Simulation summary

We ran DFT-PBEsol on tetragonal CuAgZnSiS₄ (I4̄, No. 82) and found that its unit cell volume (16 atoms) is 301.1 Å³.
When hexagonal AlB₂As₃ (P6₃mc, No. 186) is calculated with PET-OMat-S (machine-learned potential), the unit cell volume (12 atoms) is 202.8 Å³ and the volume per atom is 16.90 Å³.
We ran DFT (r2SCAN) on tetragonal TiTa₂AgZnSn₂Ge (P4bm, No. 100) and found that its volume of the conventional unit cell (Z = 4) is 602.9 Å³ and its volume per atom is 18.84 Å³.
When InGa3P4 (Pm-3m) is calculated with BEEF-vdW, the unit cell volume (8 atoms) is 148.0 Å³.
We ran DFT-PBEsol on trigonal InGa₂Sb₂As (P3m1, No. 156) and found that its unit cell volume is 171.7 Å³ and its number of atoms in the cell is 6.
When orthorhombic In₄N₂PAs (Pmm2, No. 25) is calculated with DFT (LDA), the volume of the unit cell is 161.6 Å³ and the number of formula units Z is 1.
When rhombohedral WNbC₂ (R3̄m, No. 166) is calculated with DFT-PBE, the cell volume V (hexagonal axes, Z = 3) is 129.8 Å³ and the volume per atom is 10.82 Å³.
When tetragonal PbBiGaTe₄ (I4̄m2, No. 119) is calculated with DFT-PBEsol, the unit cell volume (Z = 2) is 463.6 Å³.
We ran PET-OMAD-S (machine-learned potential) on monoclinic HgPb₂I₄ (C2/m, No. 12) and found that its conventional cell volume is 656.2 Å³ and its number of atoms in the cell is 14.
We ran WC on trigonal CsAu₃Te₂ (P3̄m1, No. 164) and found that its cell volume V (6 atoms) is 195.9 Å³ and its volume per atom is 32.66 Å³.
We ran DFT (r2SCAN) on cubic silver (Fm3̄m, No. 225) and found that its cell volume V (4 atoms) is 69.17 Å³.
When GaAlSbP (Cm) is calculated with PET-OMAD-S (machine-learned potential), the volume of the conventional unit cell is 580.2 Å³, the number of formula units Z is 6 and the volume per atom is 24.17 Å³.